DFT results

Within DFT-LDA, Ba3SrSi8 (space group P-3m1) is found to have a cell volume of 286.0 Å³, a number of formula units Z of 1 and a volume per atom of 23.83 Å³.

Within PET-OMat-S (machine-learned potential), NbCr3C4 (space group Pmmm) is found to have a unit cell volume of 75.15 Å³ and a number of atoms in the cell of 8.

Cs2TcI5Cl (space group I4mm) was studied in r2SCAN+rVV10, where its unit cell volume equals 713.7 Å³ and its number of formula units Z equals 2.

Within GGA-PBEsol, LaLuO3 (space group P3m1) is found to have a unit cell volume (5 atoms) of 71.43 Å³ and a volume per atom of 14.29 Å³.

TiMo2Sn (space group Ama2) was studied in SevenNet-0 (machine-learned potential), where its cell volume V (16 atoms) equals 269.8 Å³.

V15MoFe4 (space group P4/mmm) was studied in r2SCAN meta-GGA, where its unit cell volume (Z = 1) equals 258.0 Å³.

Within GGA-PBEsol, SbTe2 (space group C2/m) is found to have a volume of the unit cell of 367.6 Å³ and a number of atoms in the cell of 12.

In4GaPAs4 (space group I-4m2) was studied in GGA-PBE, where its unit cell volume equals 561.0 Å³, its number of atoms in the cell equals 20 and its volume per atom equals 28.05 Å³.

scheelite-type ZrGeO4 was studied in vdW-DF-cx, where its volume of the unit cell equals 251.0 Å³, its number of formula units Z equals 4 and its volume per atom equals 10.46 Å³.

TaGe (space group F-43m) was studied in r2SCAN meta-GGA, where its unit-cell volume (Z = 4) equals 197.3 Å³.

LiI (space group P63/mmc) was studied in HSE06+D3(BJ), where its unit cell volume (4 atoms) equals 96.82 Å³.

CsCNSe (space group Pnma) was studied in GGA-PBEsol, where its unit-cell volume (16 atoms) equals 433.6 Å³ and its volume per atom equals 27.10 Å³.

La2YScO6 (space group Amm2) was studied in GGA-PBEsol, where its volume of the conventional unit cell (Z = 2) equals 294.9 Å³.

Ba4TlN2 (space group R-3m) was studied in rev-vdW-DF2, where its volume of the conventional unit cell (hexagonal axes, 21 atoms) equals 681.0 Å³.

TaNbSb2 (space group C2) was studied in GGA-PBEsol, where its cell volume equals 502.4 Å³, its number of atoms in the cell equals 24 and its volume per atom equals 20.93 Å³.

Within DFT-LDA, SrRuCoAs2 (space group I-4m2) is found to have a unit cell volume of 180.3 Å³, a number of formula units Z of 2 and a volume per atom of 18.03 Å³.

Al4N2PAs (space group R3m) was studied in r2SCAN meta-GGA, where its unit cell volume (hexagonal axes) equals 371.5 Å³ and its number of atoms in the cell equals 24.

Within r2SCAN meta-GGA, LiBa2AgO4 (space group P4/mmm) is found to have a cell volume (8 atoms) of 127.8 Å³.

HfSiC2 (space group R3m) was studied in GGA-PBE, where its unit cell volume (hexagonal axes, 12 atoms) equals 160.5 Å³.

Within optB86b-vdW, InBr (space group Cmcm) is found to have a volume of the unit cell (8 atoms) of 253.8 Å³.

PdNi2Sn (space group P4/mmm) was studied in GGA-PBEsol, where its conventional cell volume equals 54.30 Å³ and its number of atoms in the cell equals 4.

Within MACE-MPA-0 (machine-learned potential), Cs4AlGa3H8 (space group Cm) is found to have a conventional cell volume of 754.0 Å³ and a number of atoms in the cell of 32.

Within MS2, TiNiGe (space group Pnma) is found to have a unit-cell volume of 162.5 Å³ and a number of formula units Z of 4.

Within GGA-PBEsol, BeAg2SiTe4 (space group Fmm2) is found to have a conventional cell volume of 877.3 Å³, a number of formula units Z of 4 and a volume per atom of 27.41 Å³.

TiMoSSe3 (space group P3m1) was studied in BEEF-vdW, where its cell volume V equals 134.5 Å³ and its number of formula units Z equals 1.

WSnS2Te2 (space group C2) was studied in PET-OMat-S (machine-learned potential), where its conventional cell volume (Z = 2) equals 478.3 Å³ and its volume per atom equals 39.86 Å³.

CoZn13 (space group C2/m) was studied in HSEsol, where its volume of the unit cell equals 385.9 Å³ and its number of formula units Z equals 2.

Within GGA-PBEsol, Nb2Te (space group C2/m) is found to have a conventional cell volume (24 atoms) of 483.7 Å³ and a volume per atom of 20.15 Å³.

Within r2SCAN+U, Ba2AlMoO6 (space group I4/mmm) is found to have a volume of the conventional unit cell of 250.8 Å³ and a number of formula units Z of 2.

Within r2SCAN meta-GGA, AgFe2O4 (space group P2/m) is found to have a unit-cell volume of 89.95 Å³, a number of formula units Z of 1 and a volume per atom of 12.85 Å³.

Fe3Co4Al (space group Im-3m) was studied in r2SCAN meta-GGA, where its unit cell volume (16 atoms) equals 182.9 Å³.

B2AlN3 (space group Imm2) was studied in PET-OMat-S (machine-learned potential), where its conventional cell volume equals 88.50 Å³ and its number of atoms in the cell equals 12.